TlYMnSe3 [Cmcm, no. 63]; r2SCAN+rVV10; net spin moment 0.00 Bohr magnetons per atom